Cd2Zn3S5 (R3m) | DFT (PBEsol) | unit cell volume (hexagonal axes): 640.1 Å³ | number of formula units Z: 3